DFT results

r²SCAN+rVV10 with HSE06 band edges predicts that RbCaF₃(100)/GaSe(0001) (P6₃/mmc) has a valence band discontinuity ΔE_v (positive if higher in RbCaF₃) of -2.92 eV and a conduction band discontinuity ΔE_c (positive if higher in RbCaF₃) of 4.00 eV.